DFT results

Task: estimate the DFT (r2SCAN) result for Y2MgPt4Ge3 (P-4m2).
Answer: free-carrier plasma energy without interband screening 4.19 eV, lowest volume plasmon energy Ep 16.07 eV, quasi-static Q_LSPR (−ε1/ε2) at 633 nm 0.03, absorptance averaged over the solar spectrum in the opaque limit 44 %, T_vis of a 10 nm film 39 % and width of the energy range where the principal components of Re ε differ in sign 0.00 eV

Task: estimate the DFT (r2SCAN) result for Sc2PdPt3Si4 (P-4m2).
Answer: free-carrier plasma energy without interband screening 4.62 eV, unscreened plasma energy (minimum over polarisation directions) 4.34 eV, lowest volume plasmon energy Ep 19.06 eV, absorptance averaged over the solar spectrum in the opaque limit 45 %, T_vis of a 10 nm film 33 % and width of the energy range where the principal components of Re ε differ in sign 0.00 eV

Q: What does DFT (r2SCAN) give for Sc5Ru6Sb (Immm)?
A: The free-carrier plasma energy without interband screening is 4.01 eV, the unscreened plasma energy (minimum over polarisation directions) is 3.30 eV, the lowest volume plasmon energy Ep is 12.57 eV, the absorptance averaged over the solar spectrum in the opaque limit is 45 %, the T_vis of a 10 nm film is 29 % and the width of the energy range where the principal components of Re ε differ in sign is 0.00 eV.

Task: estimate the DFT (r2SCAN) result for Mg2HfSn (P4/mmm).
Answer: free-carrier plasma energy without interband screening 5.10 eV, unscreened plasma energy (minimum over polarisation directions) 4.59 eV, lowest volume plasmon energy Ep 13.79 eV, absorptance averaged over the solar spectrum in the opaque limit 45 %, T_vis of a 10 nm film 27 % and width of the energy range where the principal components of Re ε differ in sign 0.00 eV